## tetragonal GaLiO₈V₄ (space group I4̄, #82)
r2SCAN+U results
EFG V_zz (Li): -0.011 ×10²¹ V/m²
Li quadrupolar asymmetry parameter η_Q: 0.96
modulus of the lithium nuclear quadrupole coupling e²Qq/h: 0.011 MHz
highest nuclear quadrupole resonance frequency of lithium: 0.006 MHz
EFG V_zz (Ga): 0.21 ×10²¹ V/m²
Ga quadrupolar asymmetry parameter η_Q: 0.66

## Rb3GaF6 (space group P-1), Cd substituting for Ga, 1 in 4
hybrid DFT (HSE06) results
calculated largest E_g near the Fermi energy: 5.702 eV
calculated occupied-unoccupied gap: 1.044 eV
M_tot per cell: 1 μ_B
maximum local spin moment: 0.257 μ_B